Formula; Symmetry; System; Functional; Result
Ta2CP; P63/mmc; spin-orbit: if heavy; the Boltzmann equation for a metal (on r²SCAN's electron-phonon coupling, with PBEsol's spin-orbit correction); "ρ_ph(300 K) 17.88 micro-ohm cm; minimum over directions of the phonon-limited resistivity ρ at 300 K (r2SCAN, with SOC correction if any) 16.64 micro-ohm cm; r2SCAN electrical resistivity anisotropy ratio (max/min, including any SOC correction) 1.12; electron MFP at 300 K (r²SCAN, incl. SOC correction if any) 7.3 nm; Drude relaxation time at 300 K (r2SCAN, with any spin-orbit correction) 9.2 fs; ρ(300 K) for 8 nm × 8 nm wire (r2SCAN, SOC-corrected where applicable) 29.2 micro-ohm cm"
Sc0.375La0.625VO4; I41/amd; substitutionally disordered alloy; r2SCAN meta-GGA; cell volume per atom 13.9 Å³ per atom
CaZn11Ga; C2/m; -; r2SCAN meta-GGA; "magnitude of C_Q(Ga) 8.69 MHz; highest Ga NQR frequency 4.48 MHz"
pyroxene CaZnGe2O6(110) surface; -; O termination above ZnO, from the bulk band edges; r2SCAN meta-GGA; VBM depth below vacuum 7.61 eV